First-principles data

When TiNi2Al5 (I4/mmm, No. 139) is calculated with r²SCAN, the unit-cell volume (16 atoms) is 218.7 Å³. We ran HSE on Ba2LaO2(AsO4) (Amm2, No. 38) and found that its unit-cell volume (20 atoms) is 347.0 Å³. We ran PET-MAD-S 1.6 (machine-learned potential) on In2GaSb2As (Cm, No. 8) and found that its unit-cell volume (Z = 2) is 367.1 Å³. We ran GGA-PBE on Zn2TaN3 (Cmc21, No. 36) and found that its unit-cell volume (Z = 4) is 310.3 Å³ and its volume per atom is 12.93 Å³. We ran HSE on TaVC (Cm, No. 8) and found that its unit-cell volume is 219.9 Å³ and its number of atoms in the cell is 18. We ran r2SCAN+U on FeAuO2 (R-3m, No. 166) and found that its unit-cell volume (hexagonal axes, 12 atoms) is 150.0 Å³ and its volume per atom is 12.50 Å³. When W2ReO9 (P-3m1, No. 164) is calculated with GGA-PBEsol, the unit-cell volume is 163.9 Å³ and the number of atoms in the cell is 12. When LiFeO2 (P2/c, No. 13) is calculated with HSE, the unit-cell volume (Z = 2) is 71.86 Å³.